formula  space group  theory  remark  result
HfU3N4  Pm-3m  LDA (VWN)  another spin order may be lower  net moment 1.65 μB/formula unit
γ2-Mn5Al8  R3m  DFT-r2SCAN  -  total spin moment per formula unit 3.6 μB
BaSrRh3Au  R3m  DFT-r2SCAN  -  total magnetic moment per formula unit 0.00 Bohr magnetons
NaAg2PS4  I-42m  r2SCAN+rVV10  -  net moment per formula unit 0.00 μB
Ca2FeGaO5  Ima2  DFT-r2SCAN  -  net moment per formula unit 0.00 μB
VHfS3Se  P3m1  rVV10+SOC  another spin order may be lower  total spin moment 1.03 μB/formula unit
Mn4Co4BiSb3  P-43m  PBEsol+SOC  another spin order may be lower  net magnetic moment 12.03 μB/formula unit
Fe4IrAl5  P4/mmm  DFT-HSE06  doubtful: the run may have ended in a false, metastable or unconverged electronic or spin state; another spin order may be lower  net magnetic moment 5.51 μB/formula unit